Computed values

HgCd4O5 (C2/m); r²SCAN; energy above the hull (EAH) 47 meV per atom; cohesive energy (E<sub>coh</sub>) 2.94 eV/atom; DOS at the Fermi level 0.05 per eV per atom; Sommerfeld constant without mass enhancement 1.2 mJ/(mol K²); mass density 9.12 g/cm^3; E<sub>form</sub> (SOC) -1.042 eV/atom
Hf<sub>3</sub>Cu<sub>2</sub> (I4/mmm); r²SCAN; energy above the hull (EAH) 73 meV per atom; cohesive energy (E<sub>coh</sub>) 5.47 eV/atom; DOS at the Fermi level 0.66 per eV per atom; Sommerfeld constant without mass enhancement 7.75 mJ/(mol K²); mass density 12.37 g/cm^3; E<sub>form</sub> (SOC) -0.092 eV/atom
Na<sub>2</sub>MnScS<sub>4</sub> (P2/m); r²SCAN; energy above the hull (EAH) 33 meV per atom; cohesive energy (E<sub>coh</sub>) 4.20 eV/atom; DOS at the Fermi level 0.18 per eV per atom; Sommerfeld constant without mass enhancement 3.36 mJ/(mol K²); mass density 2.95 g/cm^3
ScNbC<sub>2</sub> (R-3m); r²SCAN; energy above the hull (EAH) 0.0 meV per atom; cohesive energy (E<sub>coh</sub>) 7.17 eV/atom; DOS at the Fermi level 0.13 per eV per atom; Sommerfeld constant without mass enhancement 1.24 mJ/(mol K²); mass density 5.71 g/cm^3
Zr<sub>3</sub>Co<sub>8</sub>Cu (R3m); r²SCAN; energy above the hull (EAH) 47 meV per atom; cohesive energy (E<sub>coh</sub>) 5.07 eV/atom; DOS at the Fermi level 0.97 per eV per atom; Sommerfeld constant without mass enhancement 27.5 mJ/(mol K²); mass density 8.37 g/cm^3
VMnCo<sub>4</sub>Si<sub>2</sub> (R-3m); r²SCAN; energy above the hull (EAH) 8 meV per atom; cohesive energy (E<sub>coh</sub>) 5.01 eV/atom; DOS at the Fermi level 0.43 per eV per atom; Sommerfeld constant without mass enhancement 8.08 mJ/(mol K²); mass density 7.46 g/cm^3
Y<sub>5</sub>CoZn<sub>4</sub> (P4/mmm); r²SCAN; energy above the hull (EAH) 0.0 meV per atom; cohesive energy (E<sub>coh</sub>) 3.46 eV/atom; DOS at the Fermi level 0.74 per eV per atom; Sommerfeld constant without mass enhancement 17.5 mJ/(mol K²); mass density 5.76 g/cm^3
MnAl<sub>2</sub>Si (P6<sub>3</sub>/mmc); r²SCAN; energy above the hull (EAH) 58 meV per atom; cohesive energy (E<sub>coh</sub>) 3.96 eV/atom; DOS at the Fermi level 0.30 per eV per atom; Sommerfeld constant without mass enhancement 2.84 mJ/(mol K²); mass density 4.17 g/cm^3
Ga<sub>4</sub>Al<sub>3</sub> (P6<sub>3</sub>/m); r²SCAN; energy above the hull (EAH) 152 meV per atom; cohesive energy (E<sub>coh</sub>) 3.01 eV/atom; DOS at the Fermi level 0.36 per eV per atom; Sommerfeld constant without mass enhancement 5.88 mJ/(mol K²); mass density 4.58 g/cm^3
Ca<sub>2</sub>Rh<sub>3</sub>AuSn<sub>4</sub> (P-4m2); r²SCAN; energy above the hull (EAH) 90 meV per atom; cohesive energy (E<sub>coh</sub>) 4.28 eV/atom; DOS at the Fermi level 0.58 per eV per atom; Sommerfeld constant without mass enhancement 13.6 mJ/(mol K²); mass density 8.00 g/cm^3; E<sub>form</sub> (SOC) -0.581 eV/atom
Cs2CaCu3F12 (R-3m); r²SCAN; energy above the hull (EAH) 0.0 meV per atom; cohesive energy (E<sub>coh</sub>) 3.94 eV/atom; DOS at the Fermi level 0.22 per eV per atom; Sommerfeld constant without mass enhancement 9.4 mJ/(mol K²); mass density 4.26 g/cm^3
AuZn6Ga12 (R-3); r²SCAN; energy above the hull (EAH) 70 meV per atom; cohesive energy (E<sub>coh</sub>) 2.41 eV/atom; DOS at the Fermi level 0.27 per eV per atom; Sommerfeld constant without mass enhancement 12.0 mJ/(mol K²); mass density 7.06 g/cm^3; E<sub>form</sub> (SOC) 0.030 eV/atom
Y<sub>2</sub>PS (P4/mmm); r²SCAN; energy above the hull (EAH) 0.0 meV per atom; cohesive energy (E<sub>coh</sub>) 5.78 eV/atom; DOS at the Fermi level 0.29 per eV per atom; Sommerfeld constant without mass enhancement 2.68 mJ/(mol K²); mass density 4.55 g/cm^3
Sc2Ge5 (Pmmn); r²SCAN; energy above the hull (EAH) 45 meV per atom; cohesive energy (E<sub>coh</sub>) 4.39 eV/atom; DOS at the Fermi level 0.36 per eV per atom; Sommerfeld constant without mass enhancement 6.02 mJ/(mol K²); mass density 5.84 g/cm^3
La2Rh (R-3m); r²SCAN; energy above the hull (EAH) 16 meV per atom; cohesive energy (E<sub>coh</sub>) 5.03 eV/atom; DOS at the Fermi level 0.91 per eV per atom; Sommerfeld constant without mass enhancement 6.45 mJ/(mol K²); mass density 6.55 g/cm^3
CoGaGe<sub>2</sub> (Cmcm); r²SCAN; energy above the hull (EAH) 167 meV per atom; cohesive energy (E<sub>coh</sub>) 3.77 eV/atom; DOS at the Fermi level 0.32 per eV per atom; Sommerfeld constant without mass enhancement 3.04 mJ/(mol K²); mass density 7.65 g/cm^3
Al2Au2Pr (P4/nmm); r²SCAN (remark: 4f levels left out); energy above the hull (EAH) 0.0 meV per atom; DOS at the Fermi level 0.47 per eV per atom; Sommerfeld constant without mass enhancement 5.50 mJ/(mol K²); mass density 9.60 g/cm^3; E<sub>form</sub> (SOC) -0.823 eV/atom
LaMg2AuGa (I4mm); r²SCAN; energy above the hull (EAH) 35 meV per atom; cohesive energy (E<sub>coh</sub>) 3.33 eV/atom; DOS at the Fermi level 0.61 per eV per atom; Sommerfeld constant without mass enhancement 7.15 mJ/(mol K²); mass density 6.55 g/cm^3; E<sub>form</sub> (SOC) -0.617 eV/atom
Ba<sub>3</sub>ScSn<sub>2</sub>O<sub>9</sub> (P-3m1); r²SCAN; energy above the hull (EAH) 14 meV per atom; cohesive energy (E<sub>coh</sub>) 5.49 eV/atom; DOS at the Fermi level 0.41 per eV per atom; Sommerfeld constant without mass enhancement 14.5 mJ/(mol K²); mass density 6.49 g/cm^3; E<sub>form</sub> (SOC) -2.676 eV/atom
Ca2Mg6Zn (C2/m); r²SCAN; energy above the hull (EAH) 73 meV per atom; cohesive energy (E<sub>coh</sub>) 1.82 eV/atom; DOS at the Fermi level 0.48 per eV per atom; Sommerfeld constant without mass enhancement 10.17 mJ/(mol K²); mass density 2.10 g/cm^3
Au<sub>4</sub>InGaSn<sub>2</sub> (Imma); r²SCAN; energy above the hull (EAH) 79 meV per atom; cohesive energy (E<sub>coh</sub>) 3.30 eV/atom; DOS at the Fermi level 0.43 per eV per atom; Sommerfeld constant without mass enhancement 8.08 mJ/(mol K²); mass density 11.4 g/cm^3; E<sub>form</sub> (SOC) -0.114 eV/atom
La<sub>2</sub>BC<sub>2</sub> (I4/mmm); r²SCAN; energy above the hull (EAH) 0.0 meV per atom; cohesive energy (E<sub>coh</sub>) 6.29 eV/atom; DOS at the Fermi level 0.28 per eV per atom; Sommerfeld constant without mass enhancement 3.30 mJ/(mol K²); mass density 5.98 g/cm^3
Sr<sub>2</sub>NiAgAs<sub>2</sub> (P-6m2); r²SCAN; energy above the hull (EAH) 68 meV per atom; cohesive energy (E<sub>coh</sub>) 3.64 eV/atom; DOS at the Fermi level 0.51 per eV per atom; Sommerfeld constant without mass enhancement 7.20 mJ/(mol K²); mass density 5.82 g/cm^3
Mg<sub>2</sub>Rh<sub>2</sub>In<sub>3</sub> (C2/m); r²SCAN; energy above the hull (EAH) 44 meV per atom; cohesive energy (E<sub>coh</sub>) 3.49 eV/atom; DOS at the Fermi level 0.36 per eV per atom; Sommerfeld constant without mass enhancement 5.88 mJ/(mol K²); mass density 7.24 g/cm^3